Calculated properties

CuZn (P-6m2, #187) by r²SCAN+rVV10 => ω_p,a 8.74 eV, Drude plasma frequency for E ∥ b 8.74 eV, plasma frequency for light polarized along c 9.48 eV, largest plasma energy ħω_p along any direction 9.48 eV
TiWO4 (P21/c) by r²SCAN+rVV10 => ω_p,a 1.06 eV, Drude plasma frequency for E ∥ b 1.54 eV, plasma frequency for light polarized along c 1.65 eV, largest plasma energy ħω_p along any direction 1.67 eV
PbBi3 (C2/m, #12) by r²SCAN+rVV10 => ω_p,a 2.15 eV, Drude plasma frequency for E ∥ b 2.39 eV, plasma frequency for light polarized along c 1.99 eV, largest plasma energy ħω_p along any direction 2.39 eV